| compound | space group | system | theory | result |
|---|---|---|---|---|
| orthorhombic HfInNb4 | Cmmm | - | DFT-r2SCAN | plasma energy 3.75 eV; rms Fermi velocity ⟨v_F²⟩^(1/2) 3.90 ×10⁵ m/s; ρλ 14.6 ×10⁻¹⁶ Ω m²; plasma frequency along the direction where it is lowest 3.47 eV; largest principal value of ωp 4.00 eV; resistivity–mean free path product along the best axis 12.4 ×10⁻¹⁶ Ω m² |
| Nb(S2)(P2S6) | Cmce | (111) surface, ending in S over 2 S, from the bulk band edges | r2SCAN+rVV10 | surface ionization potential (IP) 5.72 eV |
| hexagonal PdTmZn | P-62m | - | DFT-r2SCAN | plasma energy 3.98 eV; rms Fermi velocity ⟨v_F²⟩^(1/2) 4.08 ×10⁵ m/s; ρλ 14.5 ×10⁻¹⁶ Ω m²; plasma frequency along the direction where it is lowest 3.42 eV; largest principal value of ωp 4.91 eV; resistivity–mean free path product along the best axis 9.40 ×10⁻¹⁶ Ω m² |
| triclinic F6NiV | P-1 | - | r2SCAN+U | V/N 12.0 Å³/atom |